{"compound": "rhombohedral Mg₅Hg₂Se₇", "space_group": "R3m, no. 160", "method": "PET-OMat-S (machine-learned potential)", "cell volume (hexagonal axes, 42 atoms) [Å³]": 1177}